At the HSE06 hybrid DFT level, rhombohedral Na2CaPbF6 (sodium calcium lead fluoride) [R3] shows a computed Eg of 6.17 eV.
At the r2SCAN meta-GGA level, monoclinic BaPtV2O8 (barium platinum vanadium oxide) [C2/m] shows an electron Fröhlich parameter αe of 3.66, a polaron binding energy E_pol (electron) of 142 meV, a conduction-band polaron mass of 4.5 mₑ, a Frohlich coupling strength for holes of 4.83, a hole polaron binding energy of 188 meV and an average longitudinal optical (LO) phonon energy of 36 meV.
According to r2SCAN meta-GGA, 1:2 ordered perovskite barium magnesium niobate has a band gap pressure coefficient of 8.7 meV/GPa, a computed ∂Eg/∂(ln V) of -1.24 eV, a computed direct-gap volume deformation potential aV of -1.96 eV and a bulk modulus under hydrostatic loading of 142 GPa.
According to r2SCAN meta-GGA, monoclinic Ho2Cr2C3 (holmium chromium carbide) [C2/m] has a Vzz at the Cr nucleus of 1.33 ×10²¹ V/m², an EFG asymmetry parameter η at the Cr site of 0.12, an absolute value of eQV_zz/h at the chromium nucleus of 4.82 MHz and a highest NQR transition frequency for Cr of 2.42 MHz.
At the HSE06 with spin–orbit coupling level, holes in trigonal Sr3Al3Ge2SbO14 [P321] (remark: The holes are so heavy that they may hop rather than move in bands, which the calculation assumes) shows a highest power factor normalised by the relaxation time at 300 K of 12 ×10¹⁰ W/(m K² s), a highest power factor normalised by the relaxation time at 600 K of 15 ×10¹⁰ W/(m K² s) and a highest power factor normalised by the relaxation time at 900 K of 16 ×10¹⁰ W/(m K² s).
At the HSE06 hybrid DFT level, the (100) surface of TmFeO3 [Pnma] (ending in 2 O over Tm, from the bulk band edges) (remark: 4f levels left out) shows a surface electron affinity of 3.24 eV.
According to r2SCAN meta-GGA, tetragonal ZrNb2W intermetallic [P4/mmm] (remark: metallic, and in good metals electrons carry most of the heat) has a carrier thermal conductivity LσT at 300 K calculated with PBEsol of 27 W/(m·K), a bulk modulus divided by modulus of rigidity of 7.24, a P-wave velocity VP of 4.26 km s⁻¹, a transverse acoustic velocity of 1.46 km s⁻¹, an average sound velocity of 1.66 km s⁻¹, a Debye temperature (ΘD) of 186 K and a lower limit of lattice thermal conductivity of 0.57 W/(m·K).
At the r2SCAN+U+rVV10 level, triclinic NiRh2F12 (nickel rhodium fluoride) [P-1] shows a magnetic moment per atom of 0.00 Bohr magnetons per atom.
According to r2SCAN with HSE06 band edges, a praseodymium dopant on a strontium site (Pr_Sr) in tetragonal Sr2TiO3F2 [P4/nmm] (2c position, (x, y, z) = (0.25, 0.25, 0.4)) (remark: further charges may be stable) has a number of unpaired electrons outside 4f shells in charge state +1 of 0.00 and a number of unpaired electrons outside 4f shells in charge state 0 of 1.
According to r2SCAN meta-GGA, monoclinic Sr8Ca3 intermetallic [C2/m] has a D_calc of 2.35 g/cm3.
At the r2SCAN meta-GGA level, rhombohedral Li3TeS3Br [R3m] shows a mean Bader effective charge QB of Li of 0.89 e, a mean Bader effective charge QB of Te of 1.19 e, a mean Bader effective charge QB of S of -1.01 e and a mean Bader effective charge QB of Br of -0.84 e.
According to r2SCAN+U+rVV10, hexagonal Zn2Mo3O8 (zinc molybdenum oxide) [P6_3mc] has a magnetic moment per atom of 0.00 Bohr magnetons per atom.
According to r2SCAN+rVV10, C49 ZrSi2(021) covered by fcc Al(111) has a work of separation W_sep of 2.01 J/m^2, a shortest interfacial contact distance of 2.42 Å and a contact potential difference (CPD) of -0.801 eV.
At the r2SCAN+U level, pyrophanite (manganese titanate) shows a D_calc of 4.59 g/cm3 and a decomposition energy (negative if stable) of -32 meV atom⁻¹. In the lab, MnTiO3 (R-3) shows a density of 4.54 g/cm³ (pyrophanite).
According to r2SCAN meta-GGA, cubic CaZrIr4 intermetallic [F-43m] has an ε′(633 nm) of -2.9 and an imaginary relative permittivity (2nk) at 633 nm of 49.
According to r2SCAN meta-GGA, tetragonal ScHfN2 (scandium hafnium nitride) [P4/mmm] has an a of 3.186 Å, a cell parameter along the c axis of 4.499 Å, a D_calc of 9.146 g/cm3, an average nearest-neighbor distance of 2.249 Å and a minimum distance from Sc to any other atom of 2.249 Å.
At the r2SCAN+rVV10 level, monoclinic Cs3Nd2ErSe6 (cesium neodymium erbium selenide) [C2/m] shows a nearest-neighbour Er–Se distance of 2.87 Å, a nearest-neighbour Nd–Se distance of 2.97 Å and a nearest-neighbour Cs–Se distance of 3.56 Å.
According to HSE06 hybrid DFT, Al substituting for Pb in Pb3Zn3V2TeO14 [P321] (1 in 6) has a computed largest eigenvalue gap in the neighborhood of the Fermi level of 2.976 eV, a computed energy separation between the highest filled and lowest empty states of 1.013 eV, a total magnetic moment per cell of 1 μB and a maximum local spin moment of 0.163 μB. As measured, undoped Pb3Zn3V2TeO14 (trigonal, P321) has a band gap of 3.68 eV.
At the anisotropic Eliashberg theory in r2SCAN level, rhombohedral Sc3Ti5N8 (scandium titanium nitride) [R-3m] shows an anisotropic Migdal–Eliashberg critical temperature Tc calculated with r²SCAN of 4.4 K.
At the SevenNet-0 (machine-learned potential) level, orthorhombic Cr2WPt intermetallic [Ama2] shows a polycrystalline transverse sound velocity of 1.686 km s⁻¹ and a θD from elastic constants of 236.4 K.
According to HSE06 hybrid DFT, a vacant tellurium site (Va_Te) in defect chalcopyrite CdAl2Te4 has a trap level Et − Ev (2+/0) of 0.84 eV, a trap depth Ec − Et (2+/0) of 1.74 eV, a trap level Et − Ev (0/-) of 1.68 eV, a trap depth Ec − Et (0/-) of 0.89 eV, a trap level Et − Ev (-/2-) of 1.84 eV and a trap depth Ec − Et (-/2-) of 0.73 eV.
At the r2SCAN meta-GGA level, monoclinic Zn2Si2As3P [C2] shows an average vibrational frequency of the zinc atoms of 153 1/cm, an average vibrational frequency of the silicon atoms of 346 1/cm, an average vibrational frequency of the arsenic atoms of 186 1/cm and an average vibrational frequency of the phosphorus atoms of 310 1/cm.
At the r2SCAN meta-GGA level, tetragonal ScHfCu intermetallic [P4/nmm] shows a magnetic moment per atom of 0.27 Bohr magnetons per atom.
According to r2SCAN meta-GGA, Lu6Zn23 [Fm-3m] has a N(EF) of 0.28 per eV per atom.
At the r2SCAN+rVV10 shifted to the HSE06 gap level, tetragonal MgMnTe2 (magnesium manganese telluride) [P-4m2] shows an index of refraction at 589 nm for light polarized perpendicular to the c-axis of 2.56 and a refractive index n in the crystallographic c direction at λ = 589 nm of 2.51.
According to r2SCAN meta-GGA, FrNO2 [P3121] has an E_above_hull of 0.0 meV atom⁻¹, a D_calc of 5.22 g/cm3 and a DFT+SOC formation energy of -0.948 eV atom⁻¹.
According to DFT (PBEsol), trigonal GaAl2P3 (gallium aluminum phosphide) [P3m1] (-3.6% equibiaxial strain in (0001), other strain components zero) has a ΔE vs. the undeformed cell of 38.45 meV atom⁻¹ and a mean in-plane normal stress in the tension-positive convention of -8.946 GPa.
At the rigid-ion Morse (force field) level, orthorhombic Ge2TiSiO8 [Pmmm] shows a volume per atom of 9.4 A^3/atom.
At the r2SCAN+rVV10 level, rhombohedral Li3Mg5GeBi3 [R3m] shows an E_above_hull of 21 meV atom⁻¹, an energy of cohesion of 2.60 eV atom⁻¹, a D_calc of 4.76 g/cm3 and a DFT+SOC formation energy of -0.442 eV atom⁻¹.
At the r2SCAN with HSE06 band edges level, F on S's site in Ag2InGaS4 [I-4] (in the growth that favours it most) shows a formation energy for EF in the middle of the band gap of 0.95 eV.
At the r2SCAN with HSE06 band edges level, As vacancy in ZnGa2SiAs4 [I-42m] (in the growth that favours it most) shows a formation energy for EF in the middle of the band gap of 2.71 eV.
According to r2SCAN+U, orthorhombic NiFeGaO4 (nickel iron gallium oxide) [Imma] has a maximum phonon wavenumber of 717 1/cm, a DOS-weighted average phonon frequency ωav of 371 1/cm, a first-moment Debye temperature of 713 K, a largest phonon band gap of 0 1/cm, a zero-point vibrational energy (ZPVE) of 69.1 meV atom⁻¹ and an isochoric specific heat capacity (298 K) of 0.532 J/(g K).